Simulation summary

With r²SCAN, we obtain for K3Na2RhF9 (space group C2/m) a volume per atom of 15 Å3/atom. Calculations on LiAtO3 (space group P63) with r²SCAN yield a volume per atom of 13 Å3/atom. With r²SCAN, we obtain for BaSi2P2 (space group P42mc) a volume per atom of 24 Å3/atom. With r2SCAN+rVV10, we obtain for BeBrCl (space group Ima2) a volume per atom of 24 Å3/atom. With r2SCAN+rVV10, we obtain for IrVTe4 (space group Pmn21) a volume per atom of 26 Å3/atom. With HSE06, we obtain for Ca4SnP (space group P4/mmm) a volume per atom of 31 Å3/atom. With r2SCAN+rVV10, we obtain for Li2ThBi2 (space group P-3m1) (at 2 GPa) a volume per atom of 27 Å3/atom. Calculations on KMn2O4 (space group P-1) with r2SCAN+U yield a volume per atom of 14 Å3/atom. Calculations on Sr2Sc2O5 (space group Imma) with r²SCAN yield a volume per atom of 15 Å3/atom. Calculations on calcium niobium oxynitride (CaNbO2N) (space group Pmc21) with r²SCAN yield a volume per atom of 12 Å3/atom. With WC, we obtain for rock-salt MgSe (space group Fm-3m) (-3% biaxial strain in the (001) plane) a volume per atom of 19 Å3/atom. Calculations on Ga2SbP (space group R3m) with r²SCAN yield a volume per atom of 24 Å3/atom.